Compound  Space group  Theory  Result
Zr3TiNb3N8  #166  r²SCAN  energy above hull 61 meV/atom; cohesive energy 6.87 eV/atom; states at Fermi level 0.42 per eV per atom; unenhanced Sommerfeld coefficient 14.7 mJ/(mol K²); density 6.81 g/cm³
LaCo5Ga7  #44  r²SCAN  energy above hull 63 meV/atom; cohesive energy 3.92 eV/atom; states at Fermi level 0.39 per eV per atom; unenhanced Sommerfeld coefficient 12.1 mJ/(mol K²); density 8.05 g/cm³
ZrTi2PtN  #123  r²SCAN  energy above hull 65 meV/atom; cohesive energy 6.40 eV/atom; states at Fermi level 0.61 per eV per atom; unenhanced Sommerfeld coefficient 7.15 mJ/(mol K²); density 8.88 g/cm³; formation energy with spin-orbit coupling -1.292 eV/atom
ZrTiZn  #129  r²SCAN  energy above hull 125 meV/atom; cohesive energy 4.04 eV/atom; states at Fermi level 0.90 per eV per atom; unenhanced Sommerfeld coefficient 6.39 mJ/(mol K²); density 6.25 g/cm³